DFT results

formula, symmetry, method, result
TiCoRuSn, "F-43m, #216", DFT-r2SCAN, plasma frequency 2.87 eV; rms Fermi velocity 3.50 ×10⁵ m/s; resistivity times mean free path 22.7 ×10⁻¹⁶ Ω m²
La2Mg2Al15, "R-3m, #166", DFT-r2SCAN, plasma frequency 4.91 eV; rms Fermi velocity 6.29 ×10⁵ m/s; resistivity times mean free path 13.7 ×10⁻¹⁶ Ω m²; lowest plasma frequency 4.42 eV; highest plasma frequency 5.78 eV; resistivity times mean free path along best axis 10.2 ×10⁻¹⁶ Ω m²
Pt13Ag3, Amm2, DFT-r2SCAN, plasma frequency 4.43 eV; rms Fermi velocity 3.01 ×10⁵ m/s; resistivity times mean free path 9.00 ×10⁻¹⁶ Ω m²; lowest plasma frequency 4.28 eV; highest plasma frequency 4.52 eV; resistivity times mean free path along best axis 8.48 ×10⁻¹⁶ Ω m²
Y2Pd4Au3, "C2/m, #12", DFT-r2SCAN, plasma frequency 4.30 eV; rms Fermi velocity 6.23 ×10⁵ m/s; resistivity times mean free path 17.3 ×10⁻¹⁶ Ω m²; lowest plasma frequency 3.28 eV; highest plasma frequency 5.07 eV; resistivity times mean free path along best axis 12.7 ×10⁻¹⁶ Ω m²
Tm3Pt4, "R-3, #148", DFT-r2SCAN, plasma frequency 3.09 eV; rms Fermi velocity 4.66 ×10⁵ m/s; resistivity times mean free path 26.0 ×10⁻¹⁶ Ω m²; lowest plasma frequency 3.01 eV; highest plasma frequency 3.24 eV; resistivity times mean free path along best axis 23.3 ×10⁻¹⁶ Ω m²
LaMgCo2Ge2, P4mm, DFT-r2SCAN, plasma frequency 3.06 eV; rms Fermi velocity 3.59 ×10⁵ m/s; resistivity times mean free path 20.6 ×10⁻¹⁶ Ω m²; lowest plasma frequency 1.98 eV; highest plasma frequency 3.48 eV; resistivity times mean free path along best axis 16.6 ×10⁻¹⁶ Ω m²
Ca2ZrNi9, R-3m, DFT-r2SCAN, plasma frequency 2.94 eV; rms Fermi velocity 2.58 ×10⁵ m/s; resistivity times mean free path 16.0 ×10⁻¹⁶ Ω m²; lowest plasma frequency 2.77 eV; highest plasma frequency 3.02 eV; resistivity times mean free path along best axis 15.3 ×10⁻¹⁶ Ω m²
Ac2PtZn3, "Pmm2, #25", DFT-r2SCAN, plasma frequency 3.66 eV; rms Fermi velocity 4.39 ×10⁵ m/s; resistivity times mean free path 18.1 ×10⁻¹⁶ Ω m²; lowest plasma frequency 3.16 eV; highest plasma frequency 4.00 eV; resistivity times mean free path along best axis 14.7 ×10⁻¹⁶ Ω m²
ordered Zr0.5Ti0.5Ni2, "F-43m, #216", DFT-r2SCAN, plasma frequency 3.02 eV; rms Fermi velocity 2.08 ×10⁵ m/s; resistivity times mean free path 11.8 ×10⁻¹⁶ Ω m²
Zr6AgAs2, "P-62m, #189", DFT-r2SCAN, plasma frequency 3.09 eV; rms Fermi velocity 3.22 ×10⁵ m/s; resistivity times mean free path 17.6 ×10⁻¹⁶ Ω m²; lowest plasma frequency 2.16 eV; highest plasma frequency 4.39 eV; resistivity times mean free path along best axis 8.76 ×10⁻¹⁶ Ω m²
CaCu4Ag, F-43m, DFT-r2SCAN, plasma frequency 5.47 eV; rms Fermi velocity 6.18 ×10⁵ m/s; resistivity times mean free path 11.8 ×10⁻¹⁶ Ω m²
WFe2B4, "Immm, #71", DFT-r2SCAN, plasma frequency 3.65 eV; rms Fermi velocity 3.76 ×10⁵ m/s; resistivity times mean free path 14.6 ×10⁻¹⁶ Ω m²; lowest plasma frequency 2.98 eV; highest plasma frequency 4.16 eV; resistivity times mean free path along best axis 10.6 ×10⁻¹⁶ Ω m²